Calculated properties

Nb4VW3 in Pmmm by DFT-r2SCAN -> energy above hull 45 meV/atom, cohesive energy 6.80 eV/atom, states at Fermi level 0.83 per eV per atom, unenhanced Sommerfeld coefficient 15.76 mJ/(mol K²), density 12.1 g/cm³, formation energy with spin-orbit coupling -0.007 eV/atom
AgPd3La2Si4 in P-4m2 by DFT-r2SCAN -> energy above hull 34 meV/atom, cohesive energy 4.98 eV/atom, states at Fermi level 0.39 per eV per atom, unenhanced Sommerfeld coefficient 9.2 mJ/(mol K²), density 7.26 g/cm³
Fe2ScB2 in I4/mmm by DFT-r2SCAN -> energy above hull 61 meV/atom, cohesive energy 5.63 eV/atom, states at Fermi level 0.36 per eV per atom, unenhanced Sommerfeld coefficient 4.20 mJ/(mol K²), density 5.69 g/cm³
RuMn2Cr in Fm-3m by DFT-r2SCAN -> energy above hull 0.0 meV/atom, cohesive energy 4.21 eV/atom, states at Fermi level 0.36 per eV per atom, unenhanced Sommerfeld coefficient 3.40 mJ/(mol K²), density 7.94 g/cm³
Y4GaGe3 in Pmm2 by DFT-r2SCAN -> energy above hull 10 meV/atom, cohesive energy 4.81 eV/atom, states at Fermi level 0.52 per eV per atom, unenhanced Sommerfeld coefficient 9.84 mJ/(mol K²), density 5.81 g/cm³
GaCuNiMn in F-43m by DFT-r2SCAN -> energy above hull 93 meV/atom, cohesive energy 3.85 eV/atom, states at Fermi level 0.37 per eV per atom, unenhanced Sommerfeld coefficient 3.52 mJ/(mol K²), density 8.29 g/cm³
GaCr2W in P4/mmm by DFT-r2SCAN -> energy above hull 121 meV/atom, cohesive energy 4.39 eV/atom, states at Fermi level 0.18 per eV per atom, unenhanced Sommerfeld coefficient 1.72 mJ/(mol K²), density 10.8 g/cm³, formation energy with spin-orbit coupling 0.061 eV/atom
La7Sc in Fm-3m by DFT-r2SCAN -> energy above hull 28 meV/atom, cohesive energy 3.91 eV/atom, states at Fermi level 1.38 per eV per atom, unenhanced Sommerfeld coefficient 26.08 mJ/(mol K²), density 6.00 g/cm³
Bi2Pd8Zr in P-1 by DFT-r2SCAN -> energy above hull 77 meV/atom, cohesive energy 4.31 eV/atom, states at Fermi level 0.45 per eV per atom, unenhanced Sommerfeld coefficient 11.7 mJ/(mol K²), density 11.98 g/cm³, formation energy with spin-orbit coupling -0.353 eV/atom
Ho2CuGe6 in Amm2 by DFT-r2SCAN -> energy above hull 64 meV/atom, states at Fermi level 0.21 per eV per atom, unenhanced Sommerfeld coefficient 4.41 mJ/(mol K²), density 8.00 g/cm³
Bi4Au5Pd in I4 by DFT-r2SCAN -> energy above hull 47 meV/atom, cohesive energy 3.06 eV/atom, states at Fermi level 0.43 per eV per atom, unenhanced Sommerfeld coefficient 10.1 mJ/(mol K²), density 13.97 g/cm³, formation energy with spin-orbit coupling 0.020 eV/atom
TaMnNi2 in P4/mmm by DFT-r2SCAN -> energy above hull 101 meV/atom, cohesive energy 5.31 eV/atom, states at Fermi level 0.40 per eV per atom, unenhanced Sommerfeld coefficient 3.72 mJ/(mol K²), density 11.74 g/cm³, formation energy with spin-orbit coupling -0.194 eV/atom
Cu5Pd6Ti in Cmmm by DFT-r2SCAN -> energy above hull 0.0 meV/atom, cohesive energy 4.36 eV/atom, states at Fermi level 0.34 per eV per atom, unenhanced Sommerfeld coefficient 9.5 mJ/(mol K²), density 10.29 g/cm³
In2NiLa in Cmcm by DFT-r2SCAN -> energy above hull 16 meV/atom, cohesive energy 3.86 eV/atom, states at Fermi level 0.62 per eV per atom, unenhanced Sommerfeld coefficient 5.88 mJ/(mol K²), density 7.81 g/cm³
Au2Ag2PtPd2 in C2/m by DFT-r2SCAN -> energy above hull 39 meV/atom, cohesive energy 3.85 eV/atom, states at Fermi level 0.44 per eV per atom, unenhanced Sommerfeld coefficient 7.28 mJ/(mol K²), density 14.82 g/cm³, formation energy with spin-orbit coupling -0.069 eV/atom
SrPd7Sb2P2 in C2/m by DFT-r2SCAN -> energy above hull 105 meV/atom, cohesive energy 4.08 eV/atom, states at Fermi level 0.44 per eV per atom, unenhanced Sommerfeld coefficient 12.5 mJ/(mol K²), density 8.33 g/cm³, formation energy with spin-orbit coupling -0.545 eV/atom
Ba2Ca8Mg in P4/mmm by DFT-r2SCAN -> energy above hull 83 meV/atom, cohesive energy 1.98 eV/atom, states at Fermi level 0.92 per eV per atom, unenhanced Sommerfeld coefficient 24.0 mJ/(mol K²), density 2.00 g/cm³
ErNi10Si2 in P4/nmm by DFT-r2SCAN -> energy above hull 8 meV/atom, states at Fermi level 0.76 per eV per atom, unenhanced Sommerfeld coefficient 23.1 mJ/(mol K²), density 8.94 g/cm³, net moment without 4f moments 0.75 μB per formula unit
NiMgP in P4/nmm by DFT-r2SCAN -> energy above hull 35 meV/atom, cohesive energy 3.89 eV/atom, states at Fermi level 0.49 per eV per atom, unenhanced Sommerfeld coefficient 3.48 mJ/(mol K²), density 4.51 g/cm³
GaZn4Ag3Ba2 in P-4m2 by DFT-r2SCAN -> energy above hull 63 meV/atom, cohesive energy 2.37 eV/atom, states at Fermi level 0.48 per eV per atom, unenhanced Sommerfeld coefficient 11.4 mJ/(mol K²), density 6.71 g/cm³
Ir5RhTi2 in Amm2 by DFT-r2SCAN -> energy above hull 48 meV/atom, cohesive energy 7.02 eV/atom, states at Fermi level 0.70 per eV per atom, unenhanced Sommerfeld coefficient 13.28 mJ/(mol K²), density 16.87 g/cm³, formation energy with spin-orbit coupling -0.715 eV/atom
Hf2NiSrN4 in Cmcm by DFT-r2SCAN -> energy above hull 31 meV/atom, cohesive energy 6.14 eV/atom, states at Fermi level 0.12 per eV per atom, unenhanced Sommerfeld coefficient 2.32 mJ/(mol K²), density 9.14 g/cm³, formation energy with spin-orbit coupling -1.342 eV/atom
Ni3YB in Imma by DFT-r2SCAN -> energy above hull 30 meV/atom, cohesive energy 5.31 eV/atom, states at Fermi level 0.51 per eV per atom, unenhanced Sommerfeld coefficient 6.05 mJ/(mol K²), density 6.79 g/cm³
Cu3RhLa2Sb4 in P-4m2 by DFT-r2SCAN -> energy above hull 116 meV/atom, cohesive energy 4.17 eV/atom, states at Fermi level 0.49 per eV per atom, unenhanced Sommerfeld coefficient 11.5 mJ/(mol K²), density 8.03 g/cm³, formation energy with spin-orbit coupling -0.647 eV/atom
AgPtRhBa6 in P-31c by DFT-r2SCAN -> energy above hull 20 meV/atom, cohesive energy 3.29 eV/atom, states at Fermi level 0.55 per eV per atom, unenhanced Sommerfeld coefficient 11.61 mJ/(mol K²), density 4.97 g/cm³, formation energy with spin-orbit coupling -0.362 eV/atom
Sc4Mg in I4/m by DFT-r2SCAN -> energy above hull 67 meV/atom, cohesive energy 3.51 eV/atom, states at Fermi level 0.87 per eV per atom, unenhanced Sommerfeld coefficient 10.30 mJ/(mol K²), density 2.74 g/cm³
Y2CoPd in P4/mmm by DFT-r2SCAN -> energy above hull 5 meV/atom, cohesive energy 4.78 eV/atom, states at Fermi level 0.45 per eV per atom, unenhanced Sommerfeld coefficient 4.24 mJ/(mol K²), density 6.95 g/cm³
Ga3Ca4Si in Pmm2 by DFT-r2SCAN -> energy above hull 9 meV/atom, cohesive energy 3.25 eV/atom, states at Fermi level 0.54 per eV per atom, unenhanced Sommerfeld coefficient 10.16 mJ/(mol K²), density 3.21 g/cm³
Al2Ga2Mg7 in P-1 by DFT-r2SCAN -> energy above hull 84 meV/atom, cohesive energy 2.27 eV/atom, states at Fermi level 0.34 per eV per atom, unenhanced Sommerfeld coefficient 8.8 mJ/(mol K²), density 2.65 g/cm³
Ni2Co in I4_1/amd by DFT-r2SCAN -> energy above hull 13 meV/atom, cohesive energy 4.68 eV/atom, states at Fermi level 0.78 per eV per atom, unenhanced Sommerfeld coefficient 5.55 mJ/(mol K²), density 9.20 g/cm³
Cr2AlTl2S6 in C2/m by DFT-r2SCAN -> energy above hull 58 meV/atom, cohesive energy 3.84 eV/atom, states at Fermi level 0.24 per eV per atom, unenhanced Sommerfeld coefficient 6.3 mJ/(mol K²), density 5.17 g/cm³, formation energy with spin-orbit coupling -0.859 eV/atom
TlPr2 in Pmmn by DFT-r2SCAN -> energy above hull 0.0 meV/atom, states at Fermi level 0.59 per eV per atom, unenhanced Sommerfeld coefficient 4.14 mJ/(mol K²), density 8.44 g/cm³, net moment without 4f moments 0.97 μB per formula unit, formation energy with spin-orbit coupling -0.427 eV/atom